formula	symmetry	functional	result
Sn12YSr3	P4/mmm	DFT-r2SCAN	worst-axis resistivity scaling figure of merit ρ0 × λ 18.6 ×10⁻¹⁶ Ω m²
Ag2ZrSn	P4/mmm	DFT-r2SCAN	worst-axis resistivity scaling figure of merit ρ0 × λ 35.5 ×10⁻¹⁶ Ω m²
Al4Pt3IrLa2	P-4m2	DFT-r2SCAN	worst-axis resistivity scaling figure of merit ρ0 × λ 27.5 ×10⁻¹⁶ Ω m²
Pt2Fe	I4/mmm	DFT-r2SCAN	worst-axis resistivity scaling figure of merit ρ0 × λ 15.5 ×10⁻¹⁶ Ω m²; current spin polarization 28 %
Bi2GaIn8	C2/m	DFT-r2SCAN	worst-axis resistivity scaling figure of merit ρ0 × λ 20.7 ×10⁻¹⁶ Ω m²
InCo4Ti3	R-3m	DFT-r2SCAN	worst-axis resistivity scaling figure of merit ρ0 × λ 31.9 ×10⁻¹⁶ Ω m²; current spin polarization 100 %
AlZnTi3	Cmcm	DFT-r2SCAN	worst-axis resistivity scaling figure of merit ρ0 × λ 70.0 ×10⁻¹⁶ Ω m²
Nb2La2N5	C2/m	DFT-r2SCAN	worst-axis resistivity scaling figure of merit ρ0 × λ 64.9 ×10⁻¹⁶ Ω m²
AgPd5Y3	P63/mcm	DFT-r2SCAN	worst-axis resistivity scaling figure of merit ρ0 × λ 17.1 ×10⁻¹⁶ Ω m²
Ba3Au3Sn8	C2/m	DFT-r2SCAN	worst-axis resistivity scaling figure of merit ρ0 × λ 67.3 ×10⁻¹⁶ Ω m²
InRh2Nb2	P4/mbm	DFT-r2SCAN	worst-axis resistivity scaling figure of merit ρ0 × λ 16.4 ×10⁻¹⁶ Ω m²
Bi2PdSr4Sb2	C2/m	r²SCAN+rVV10	worst-axis resistivity scaling figure of merit ρ0 × λ 534 ×10⁻¹⁶ Ω m²
La2Pd4Al3	Cmce	DFT-r2SCAN	worst-axis resistivity scaling figure of merit ρ0 × λ 27.8 ×10⁻¹⁶ Ω m²
Pt3CoSc4	Pmmm	DFT-r2SCAN	worst-axis resistivity scaling figure of merit ρ0 × λ 68.7 ×10⁻¹⁶ Ω m²
Pd8GeBi2	C2/m	DFT-r2SCAN	worst-axis resistivity scaling figure of merit ρ0 × λ 24.0 ×10⁻¹⁶ Ω m²
Ba2IrAgN	P4/mmm	r²SCAN+rVV10	worst-axis resistivity scaling figure of merit ρ0 × λ 27.2 ×10⁻¹⁶ Ω m²
CuNi2Mg	I4/mmm	DFT-r2SCAN	worst-axis resistivity scaling figure of merit ρ0 × λ 8.73 ×10⁻¹⁶ Ω m²
RuLa2Se	P4mm	r²SCAN+rVV10	worst-axis resistivity scaling figure of merit ρ0 × λ 63.5 ×10⁻¹⁶ Ω m²
ZnCu8Ge2	Immm	DFT-r2SCAN	worst-axis resistivity scaling figure of merit ρ0 × λ 11.9 ×10⁻¹⁶ Ω m²
In5AgSr	P4/mmm	DFT-r2SCAN	worst-axis resistivity scaling figure of merit ρ0 × λ 16.5 ×10⁻¹⁶ Ω m²
AuPd8Y3	R3m	DFT-r2SCAN	worst-axis resistivity scaling figure of merit ρ0 × λ 22.6 ×10⁻¹⁶ Ω m²
Zn11PdBa	C2/m	DFT-r2SCAN	worst-axis resistivity scaling figure of merit ρ0 × λ 15.1 ×10⁻¹⁶ Ω m²
AlGaAu4	P4/mmm	DFT-r2SCAN	worst-axis resistivity scaling figure of merit ρ0 × λ 15.3 ×10⁻¹⁶ Ω m²
PdTi2Si2	C2/m	DFT-r2SCAN	worst-axis resistivity scaling figure of merit ρ0 × λ 27.7 ×10⁻¹⁶ Ω m²